Ba3FeSn2O9 (P-3m1); r2SCAN+U; DOS at the Fermi level: 0.082 per eV per atom
YbMgCd2 (Fm-3m); r2SCAN; DOS at the Fermi level: 0.76 per eV per atom
ordered Mg0.5Zn0.5Al7 (Amm2); r2SCAN; DOS at the Fermi level: 0.36 per eV per atom
CrAg2BaSe4 (I222); r2SCAN+rVV10; DOS at the Fermi level: 0.15 per eV per atom
Zr6NiTe2 (P-62m); r2SCAN; DOS at the Fermi level: 0.50 per eV per atom
Y5As4S (I4/m); r2SCAN; DOS at the Fermi level: 0.19 per eV per atom
VTa3Ca3N8 (R-3m); r2SCAN; DOS at the Fermi level: 0.29 per eV per atom
YV2Fe5Co5 (Imm2); r2SCAN; DOS at the Fermi level: 0.84 per eV per atom
SnAgSr2 (P4/mmm); r2SCAN; DOS at the Fermi level: 0.44 per eV per atom
Ca3Mg8Zn3 (Immm); r2SCAN; DOS at the Fermi level: 0.54 per eV per atom
Co2RhGa3 (P4/mmm); r2SCAN; DOS at the Fermi level: 0.24 per eV per atom
Ni6Lu3Si2 (Im-3m); r2SCAN; DOS at the Fermi level: 0.27 per eV per atom
Zr5CoSn3 (P63/mcm); r2SCAN; DOS at the Fermi level: 0.73 per eV per atom
Al4ZrSc (F-43m); r2SCAN; DOS at the Fermi level: 0.33 per eV per atom
Ni2V4P3 (Amm2); r2SCAN; DOS at the Fermi level: 0.45 per eV per atom
TiMnRhIr (F-43m); r2SCAN; DOS at the Fermi level: 0.21 per eV per atom